Formula & Symmetry & Case & Functional & Result \\
\hline
In$_{8}$Se & I4/mmm, tetragonal & - & r²SCAN+rVV10 & E$_{f}$ -0.1 eV atom⁻¹ \\
Pd$_{3}$As & I$\bar{4}$, tetragonal & - & r2SCAN & theoretical E$_{g}$ 0.0 eV \\
I41/amd TiO2(101) on P3121 GeO2(10-10) & - & - & r²SCAN+rVV10 & minimum atom–atom distance between film and substrate 1.76 Å \\
GaZr$_{4}$Ge$_{7}$ & I$\bar{4}$m2, tetragonal & - & r2SCAN & ratio of absorption cross-section to particle volume for a small sphere suspended in water at wavelengths of 400 to 700 nm 9.8 μm²/μm³; ratio of absorption cross-section to particle volume for a small sphere suspended in water at wavelengths of 700 to 1350 nm 3.3 μm²/μm³ \\
CdMgC$_{2}$N$_{4}$ & R$\bar{3}$m, rhombohedral & 2 + 2 superlattice & PBEsol & cell volume per atom 12 Å3/atom \\
Tl$_{3}$Pr & Pm$\bar{3}$m, cubic & - & r2SCAN & free-carrier plasma energy without interband screening 5.91 eV; lowest plasmon excitation energy 10.93 eV; −ε$_{1}$/ε$_{2}$ at 633 nm 0.77; solar absorptance at zero transmittance 27 %; visible light transmittance of a 10 nm film 23 %; average interband dielectric loss factor ε″ over the 800–2500 nm band 45 \\
Co$_{2}$TeO$_{6}$ & P4$_{2}$/mnm, tetragonal & - & r²SCAN+U & shortest Co–O bond length 1.89 Å; shortest Te–O bond length 1.92 Å \\
FeCaNaH$_{6}$ & F$\bar{4}$3m, cubic & - & r²SCAN shifted to the HSE06 gap & RI (long-wavelength limit) 1.83; high-frequency relative permittivity 3.36; index of refraction at 589 nm 1.87; Abbe's number 33; threshold energy for direct absorption of 1 per micrometer 4.29 eV; theoretical absorption onset energy minus bandgap 1.00 eV \\